Formula, Space group, System, Theory, Band gap in RPBE [eV]
Mg3Hg2Se5, I-4m2, compare: mixture, RPBE, 0.60
SbSe2, C2/m, compare: mixture, RPBE, 1.11